r²SCAN+rVV10 predicts that monoclinic niobium nickel selenide (NbNiSe₃) [No. 11] has a colour parameter L* of 69, a CIE 1976 a* coordinate of 5, a b* coordinate in CIELAB colour space of 3 and a chroma (C*_ab) of 6.